DFT results

With r2SCAN+rVV10 with HSE06 band edges, we obtain for Fm-3m Rh(100) on Fd-3m C(100), fit 2 (remark: this method failed a lab check: a barrier's change between two metals on one substrate) an n-type barrier height of 4.33 eV and a p-type barrier height of 0.971 eV.
Calculations on fcc Pt(100) deposited on cubic SrS(100) with r2SCAN+rVV10 with HSE06 band edges (remark: this method failed a lab check: a barrier's change between two metals on one substrate) yield an n-type barrier height of 1.56 eV and a p-type barrier height of 1.85 eV.
With r2SCAN with HSE06 band edges, we obtain for Lu5Si3 on AlGaAs2(001) (remark: this method failed its lab check) an n-type barrier height of 0.60 eV and a p-type barrier height of 1.14 eV.
Calculations on an YSi/ZnS(001) stack with r2SCAN with HSE06 band edges (remark: this method failed a lab check: a barrier's change between two contacts on one III–V crystal; this method failed a lab check: a barrier's change between two nitrides or other such compounds on Si or Ge) yield an n-type barrier height of 1.08 eV and a p-type barrier height of 2.28 eV.
Calculations on Fm-3m Fe3Si(110) on I-42d ZnSnAs2(110) with r2SCAN+rVV10 with HSE06 band edges (remark: this method failed a lab check: a barrier's change between two metals on one substrate) yield an n-type barrier height of -0.13 eV and a p-type barrier height of 0.77 eV.
With r2SCAN with HSE06 band edges, we obtain for PtSn4 on Si(110) (remark: this method failed its lab check) an n-type barrier height of 0.76 eV and a p-type barrier height of 0.36 eV.
With DFT-HSE06, we obtain for niobium substitution for nickel at the NiSi(010)/Si(001) interface (1.69×10¹⁴ per cm²) (remark: a lone dopant may differ; an idealized interface; the same calculation in r2SCAN failed its lab check) an n-type Schottky barrier height of 0.73 eV and a barrier height for hole injection from the contact of 0.42 eV.
With r2SCAN with HSE06 band edges, we obtain for a Ti5Si3/Si(001) stack, with La segregation (remark: this method failed its lab check) an n-type barrier height of 0.23 eV and a p-type barrier height of 0.89 eV.
Calculations on HfRh3 on Ge(001) with r2SCAN with HSE06 band edges (remark: this method failed its lab check) yield an n-type barrier height of 0.61 eV and a p-type barrier height of 0.04 eV.
With r2SCAN with HSE06 band edges, we obtain for NiAs on AlAs(001) (remark: this method failed a lab check: a barrier's change between two contacts on one III–V crystal; this method failed a lab check: a barrier's change between two nitrides or other such compounds on Si or Ge) an n-type barrier height of 1.03 eV and a p-type barrier height of 0.97 eV.
With r2SCAN with HSE06 band edges, we obtain for Ni3Sb on 4H-SiC(0001) (remark: this method failed its lab check) an n-type barrier height of 1.34 eV and a p-type barrier height of 1.79 eV.
Calculations on tetragonal Ta3B2(100) deposited on orthorhombic Sc2S3(001) with r2SCAN+rVV10 with HSE06 band edges (remark: this method failed a lab check: a barrier's change between two metals on one substrate) yield an n-type barrier height of 0.13 eV and a p-type barrier height of 1.80 eV.
Calculations on tetragonal TiSb2(112) deposited on wurtzite-derived Mg2PN3(100) with r2SCAN+rVV10 with HSE06 band edges (remark: this method failed a lab check: a barrier's change between two metals on one substrate) yield an n-type barrier height of 2.66 eV and a p-type barrier height of 2.49 eV.
With r2SCAN with HSE06 band edges, we obtain for V3Si on AlN(10-10) (remark: this method failed its lab check) an n-type barrier height of 2.33 eV and a p-type barrier height of 3.28 eV.
Calculations on a ZrW2/O-terminated diamond(111) stack with r2SCAN with HSE06 band edges (remark: this method failed its lab check) yield an n-type barrier height of 3.54 eV and a p-type barrier height of 1.76 eV.
With r2SCAN+rVV10 with HSE06 band edges, we obtain for tetragonal ZrAl3(001) deposited on tetragonal Cu2CdSnS4(001) (remark: this method failed a lab check: a barrier's change between two metals on one substrate) an n-type barrier height of -0.10 eV and a p-type barrier height of 1.17 eV.
Calculations on cubic NiAl(110) deposited on cubic GaP(110) with r2SCAN+rVV10 with HSE06 band edges (remark: this method failed a lab check: a barrier's change between two metals on one substrate) yield an n-type barrier height of 0.914 eV and a p-type barrier height of 1.30 eV.
Calculations on the 1L WSe2–amorphous Ca0.6Si0.4O1.4 interface with r2SCAN with hybrid band edges (remark: a learned potential made the glass; this method failed its lab check) yield a conduction band offset (insulator relative to the semiconductor) of 2.675 eV and a valence band offset (barrier for holes) of 2.337 eV.
Experimentally, Ti on TiO2 has a Schottky barrier for electrons of 0.18 eV (oxide or sulphide film on metal contact, Schottky emission I-V-T). With r2SCAN+rVV10 with HSE06 band edges, we obtain for hexagonal Ti(10-10) deposited on TiO2(100) (P4_2/mnm) (remark: this method failed a lab check: a barrier's change between two metals on one substrate) an n-type barrier height of 0.477 eV and a p-type barrier height of 2.90 eV.
With r2SCAN with HSE06 band edges, we obtain for a ZrC/O-terminated diamond(001) stack (remark: this method failed its lab check) an n-type barrier height of 2.94 eV and a p-type barrier height of 2.36 eV.
Calculations on Pd(001) on a La2SiO5(100) (X1 oxyorthosilicate type) substrate with r2SCAN+rVV10 with HSE06 band edges yield an n-type barrier height of 3.47 eV.
With r2SCAN+rVV10 with HSE06 band edges, we obtain for body-centered tetragonal In(101) deposited on cubic BAs(111)B (remark: this method failed a lab check: a barrier's change between two metals on one substrate) an n-type barrier height of 1.53 eV and a p-type barrier height of 0.229 eV.
Calculations on a Ti2Pd/Ge(111) stack with r2SCAN with HSE06 band edges (remark: this method failed its lab check) yield an n-type barrier height of 0.52 eV and a p-type barrier height of 0.13 eV.
Calculations on Ir(111) on a CaMoO4(001) (scheelite type) substrate with r2SCAN+rVV10 with HSE06 band edges yield an n-type barrier height of 0.98 eV.